Simulation summary

Calculations on Cu<sub>2</sub>F<sub>6</sub>Y (space group C2/m) with r2SCAN+U yield a calculated whole band gap of the insulating spin of 4.30 eV.